Calculated properties

At the r2SCAN meta-GGA level, monoclinic vanadium selenide (V₅Se₈) (C2/m) shows a volume of the unit cell (Z = 2) of 526.8 Å³ and a volume per atom of 20.26 Å³. At the GGA-PBEsol level, Sc5Al2N7 (C2/m) shows a volume of the unit cell of 293.2 Å³ and a number of atoms in the cell of 28. At the r2SCAN+U level, triclinic Cu₂Fe₃Sn(PO₄)₆ (P1) shows a volume of the conventional unit cell of 436.0 Å³ and a number of formula units Z of 1. At the GGA-PBEsol level, triclinic MgZnGeSeS₃ (P1) shows a unit cell volume of 153.9 Å³, a number of formula units Z of 1 and a volume per atom of 21.99 Å³. At the r2SCAN meta-GGA level, HfZr7C4O (R3m) shows a conventional cell volume (hexagonal axes) of 610.2 Å³ and a number of formula units Z of 3. At the r2SCAN meta-GGA level, LaZrCo2Pb2 (P-3m1) shows a unit cell volume (Z = 1) of 131.1 Å³. According to GGA-PBEsol, orthorhombic yttrium manganese silicide (YMn₂Si₂) (Fmmm) (remark: doubtful: it relaxed to a cell whose proportions differ from the given one's by over 8%) has a unit cell volume (Z = 4) of 302.3 Å³. According to r2SCAN meta-GGA, orthorhombic GdMnAl₄ intermetallic (Cmcm) has a volume of the conventional unit cell of 436.8 Å³ and a number of formula units Z of 4.